DFT results

* Y6InSnC2 [#225]: GGA-PBEsol (remark: without LO-TO splitting) highest zone-center phonon 488 cm-1
* As2OSeS [#1], -1.6% (010) biaxial strain: r²SCAN+D3(BJ) (remark: without LO-TO splitting) highest zone-center phonon 739 cm-1
* Ca2RhAgGa [Imm2], on the lattice of Ca2RhCuGa: MACE-MPA-0 (machine-learned potential) (remark: without LO-TO splitting) highest zone-center phonon 246 cm-1
* CaAg4Sb2 [#166]: MACE-MPA-0 (machine-learned potential) (remark: without LO-TO splitting) highest zone-center phonon 144 cm-1
* La2Ti3O9 [#12]: r2SCAN meta-GGA (remark: has imaginary modes; without LO-TO splitting) highest zone-center phonon 861 cm-1
* ZnInGaS4 [#82]: BEEF-vdW (remark: without LO-TO splitting) highest zone-center phonon 338 cm-1
* Al2BAs3 [#119], -1.5% (001) biaxial strain: r2SCAN meta-GGA (remark: without LO-TO splitting) highest zone-center phonon 600 cm-1
* NiUO4 [#74]: r²SCAN+U (remark: without LO-TO splitting) highest zone-center phonon 735 cm-1
* LiLa2NbO6 [P21/c], +3% shear strain between [001] and [010]: HSE06 hybrid DFT (remark: without LO-TO splitting) highest zone-center phonon 733 cm-1
* Hf5Si [#155]: HSE12s (remark: without LO-TO splitting) highest zone-center phonon 321 cm-1
* Ba2Cu2FeF12 [#2]: PBEsol+U (remark: without LO-TO splitting) highest zone-center phonon 658 cm-1
* MgYScPt2 [#119], +1% (001) biaxial strain: HSE06 hybrid DFT (remark: without LO-TO splitting) highest zone-center phonon 338 cm-1
* Li4HF3 [#221]: AM05 (remark: without LO-TO splitting) highest zone-center phonon 936 cm-1
* Hf2AlN MAX phase: GGA-PBEsol (remark: without LO-TO splitting) highest zone-center phonon 548 cm-1
* YTaGe [#129]: HSE06 hybrid DFT (remark: without LO-TO splitting) highest zone-center phonon 213 cm-1
* TiLi2 [#191]: MACE-MPA-0 (machine-learned potential) (remark: without LO-TO splitting) highest zone-center phonon 334 cm-1
* Sc3Y2GaN6 [#156], fixed Sc3In2GaN6 cell: r²SCAN+D3(BJ) (remark: without LO-TO splitting) highest zone-center phonon 719 cm-1
* Hf5GaN4 [#87], P = 6 GPa: r2SCAN meta-GGA (remark: without LO-TO splitting) highest zone-center phonon 524 cm-1
* Hf3TiO8 [C2/m], -2.4% biaxial strain in the (001) plane: r²SCAN+D3(BJ) (remark: without LO-TO splitting) highest zone-center phonon 826 cm-1
* bilayer ruthenate Ca3Ru2O7: r2SCAN meta-GGA (remark: without LO-TO splitting) highest zone-center phonon 629 cm-1
* Li3PSe3S [#8]: r2SCAN meta-GGA (remark: without LO-TO splitting) highest zone-center phonon 512 cm-1
* Pb2IrBiO6 [R-3]: HSE06 hybrid DFT (remark: without LO-TO splitting) highest zone-center phonon 639 cm-1
* RhSnS [#14]: r2SCAN meta-GGA (remark: without LO-TO splitting) highest zone-center phonon 392 cm-1
* LiBiOSe [#129], biaxially strained by -2.25% in the (001) plane, cell otherwise fixed: r2SCAN meta-GGA (remark: without LO-TO splitting) highest zone-center phonon 500 cm-1
* ZrTi3Mo6Cr2 [#160], fixed Hf3ZrMo6Cr2 cell: GGA-PBEsol (remark: without LO-TO splitting) highest zone-center phonon 333 cm-1
* CoPdCu2N [#123], -4.5% (001) biaxial strain: PET-OMat-S (machine-learned potential) (remark: without LO-TO splitting) highest zone-center phonon 690 cm-1
* BaNbRhAs2 [I-4m2]: GGA-PBEsol (remark: without LO-TO splitting) highest zone-center phonon 262 cm-1
* La4Lu2O9 [#164]: r2SCAN meta-GGA (remark: without LO-TO splitting) highest zone-center phonon 566 cm-1
* HfAu2 [I4/mmm], at 3 GPa: WC (remark: without LO-TO splitting) highest zone-center phonon 156 cm-1
* BaCo2V2O8 [R-3]: r²SCAN+U (remark: without LO-TO splitting) highest zone-center phonon 949 cm-1
* AlCoRuNi [#47]: HSE06 hybrid DFT (remark: doubtful; without LO-TO splitting) highest zone-center phonon 374 cm-1
* SnTeSe4 [#12]: DFT-LDA (remark: doubtful: it relaxed to a cell whose proportions differ from the given one's by over 8%; without LO-TO splitting) highest zone-center phonon 224 cm-1